{"formula": "intermetallic ScRuPdIn", "sg": "F-43m", "xc": "DFT-r2SCAN", "n(In 5s) per atom summed over filled states": 1.1, "E_F-referenced center of mass of the occupied In 5s partial DOS [eV]": -6.53, "n(In 5p) per atom summed over filled states": 2.2, "E_F-referenced center of mass of the occupied In 5p partial DOS [eV]": -3.32}
{"formula": "Fm-3m Ag(111) on P2/c ScTaO4(110), fit 2", "xc": "r²SCAN+rVV10 with HSE06 band edges", "remark": "this method failed a lab check: a barrier's change between two metals on one substrate", "n-type SBH [eV]": 1.89, "p-type SBH [eV]": 3.91}